{"compound": "Ca2CuGe4Ru3", "space_group": "P-4m2", "method": "r2SCAN", "density [g/cm^3]": 6.85, "energy relative to competing phases [meV/atom]": 40, "crystal binding energy relative to isolated atoms [eV atom⁻¹]": 4.73, "density of states at the Fermi energy [per eV per atom]": 0.56}
{"compound": "2D heterostructure PtTe2/PtSSe", "method": "r2SCAN+rVV10 with HSE06 band edges", "remark": "this method failed a lab check: barrier for holes", "valence band offset of PtSSe with respect to PtTe2 [eV]": -1.40}
{"compound": "Na3LaY2Te6", "space_group": "C2/m", "method": "r2SCAN+rVV10", "La-site V_zz [×10²¹ V/m²]": 1.36, "EFG asymmetry parameter η at the La site": 0.21, "magnitude of the La quadrupole coupling constant [MHz]": 6.77, "highest pure quadrupole resonance frequency of lanthanum [MHz]": 1.44, "Y-site V_zz [×10²¹ V/m²]": -0.20, "EFG asymmetry parameter η at the Y site": 0.36}
{"compound": "Ba3Ru2O7", "space_group": "I4/mmm", "method": "r2SCAN", "total magnetic moment per atom [μB per atom]": 0.34}
{"compound": "Os3ScTiZr", "space_group": "P63mc", "method": "r2SCAN+rVV10", "interfacial adhesion work with MgO(001) computed using r2SCAN+rVV10 [J/m^2]": 1.23, "wetting ratio W_ad/2γ with MgO(001) (r²SCAN+rVV10)": 0.22}
{"compound": "Co3Pt2V3", "space_group": "Pmmm", "method": "r2SCAN", "DOS at E_F [per eV per atom]": 0.76}
{"compound": "Fe5Pt2", "space_group": "R-3m", "system": "j: 0.95, double counting: fixed, bands: r2scan, kelvin: 600", "method": "r2SCAN+DMFT at 600 K with J = 0.95 eV and a fixed double counting", "DMFT magnetic-ion character of the band-edge states (lesser of the two edge values, 0 if there is no gap or a broad band defines it) [%]": 0.00}
{"compound": "AlInO2", "space_group": "R-3m", "method": "r2SCAN", "B_0 [GPa]": 168}
{"compound": "BaRh5P3", "space_group": "Cmcm", "method": "r2SCAN", "imaginary part of the interband dielectric function at 0.5 eV": 59, "imaginary part of the interband dielectric function at 0.75 eV": 43, "imaginary part of the interband dielectric function at 1 eV": 31, "imaginary part of the interband dielectric function at 1.25 eV": 26, "imaginary part of the interband dielectric function at 1.5 eV": 23, "imaginary part of the interband dielectric function at 2 eV": 22}
{"compound": "Ba2O6TaTl", "space_group": "Fm-3m", "system": "under uniaxial strain of +1.6% in the [001] direction", "method": "r2SCAN", "cell volume per atom [Å^3/atom]": 15.1}
{"compound": "AuCuSb3", "space_group": "P-6c2", "method": "r2SCAN", "bare Drude plasma energy [eV]": 5.88, "lowest unscreened intraband plasma energy over electric-field directions [eV]": 5.71, "energy of the lowest plasmon mode [eV]": 15.29, "plasmonic figure of merit −ε′/ε″ at 633 nm": 1.2, "solar absorptivity of the opaque material [%]": 22, "luminous transmittance T_lum for a 10 nm thin film [%]": 21}
{"compound": "monoclinic ZrO2", "space_group": "P21/c", "system": "O vacancy, site 4e at 0.43 0.17 0.66", "method": "DD-RSH-CAM", "remark": "further charges may be stable", "(2+/1+) thermodynamic transition level above the valence band edge [eV]": 4.26, "(2+/1+) thermodynamic transition level below the conduction band edge [eV]": 1.90, "(1+/0) thermodynamic transition level above the valence band edge [eV]": 4.78, "donor ionization energy (1+/0) [eV]": 1.38}
{"compound": "GaMg6Zn", "space_group": "I4/mmm", "method": "r2SCAN", "DOS at E_F [per eV per atom]": 0.36}
{"compound": "Gd4O12Zr3", "space_group": "P-1", "method": "r2SCAN", "E above hull [meV/atom]": 0.0, "crystal binding energy relative to isolated atoms [eV atom⁻¹]": 7.31, "density [g/cm^3]": 6.99}
{"compound": "KO8S2Yb", "space_group": "P-1", "method": "r2SCAN", "cell volume per atom [Å^3/atom]": 13.1}
{"compound": "As2AuCuNa4", "space_group": "C2/m", "method": "r2SCAN shifted to the HSE06 gap", "n(0)": 3.27, "high-frequency dielectric constant": 10.7, "refractive index at 589 nm": 2.80, "birefringence Δn at long wavelengths": 1.293, "birefringence at 589 nm": 2.327, "optical absorption edge at 1 μm⁻¹ (direct transitions only) [eV]": 1.29}
{"compound": "Ag2AlF7Ni weberite", "method": "r2SCAN+U", "elastic tensor component C44 [GPa]": 40.9, "elastic tensor component C55 [GPa]": 29.3, "elastic tensor component C66 [GPa]": 21.3}
{"compound": "Ni4PtZr", "space_group": "F-43m", "system": "(100) surface plane", "method": "r2SCAN", "E_vac − E_F [eV]": 4.90}
{"compound": "monoclinic dysprosium(III) oxide", "space_group": "C2/m", "system": "Nd substitutional on Dy (NdDy), Wyckoff position 4i (0.14, 0, 0.49), at the chemical potential limit that most favours the defect", "method": "r2SCAN with HSE06 band edges", "remark": "further charges may be stable", "formation energy at the VBM for charge state +2 [eV]": -0.20, "formation energy at the VBM for charge state +1 [eV]": -0.63, "formation energy at the VBM for charge state 0 [eV]": 0.03}
{"compound": "In2AlAs2Sb", "space_group": "P3m1", "method": "HSE06", "elastic tensor component C44 [GPa]": 27.05, "polycrystalline Poisson's ratio ν (Hill average)": 0.272, "Vickers hardness (empirical model) [GPa]": 4.536, "longitudinal wave velocity of the polycrystalline aggregate [km/s]": 4.334, "polycrystalline shear wave velocity [km/s]": 2.427, "Θ_D (elastic) [K]": 262.8}
{"compound": "Au3Mg2Pd3", "space_group": "Pmmm", "method": "r2SCAN", "bare Drude plasma energy [eV]": 5.35, "lowest unscreened intraband plasma energy over electric-field directions [eV]": 4.82, "plasmonic figure of merit −ε′/ε″ at 633 nm": 0.49, "solar absorptivity of the opaque material [%]": 36, "luminous transmittance T_lum for a 10 nm thin film [%]": 24, "spectral width of the hyperbolic regime [eV]": 0.00}
{"compound": "CsK2TeF", "space_group": "P4/mmm", "method": "r2SCAN+rVV10", "theoretical direct band gap [eV]": 2.55, "theoretical fundamental gap including spin–orbit effects [eV]": 2.31}
{"compound": "pyrochlore scandium pyrosilicate", "space_group": "Fd-3m", "method": "LAK", "strong optical absorption onset E_onset at 10 μm⁻¹ [eV]": 5.433, "reflectance at 589 nm [%]": 11.24, "refractive index at 589 nm": 2.009, "optical constant k at λ = 589 nm": 0.000, "refractive index at 193 nm": 2.449, "optical constant k at λ = 193 nm": 0.961, "measured": "Sc2Si2O7 (thortveitite, C2/m): refractive index 1.756 (single crystal, at 589 nm, least principal value)"}
{"compound": "AuK5O2S", "space_group": "P4/mmm", "method": "MVS", "average electron effective mass [m_e]": 0.93}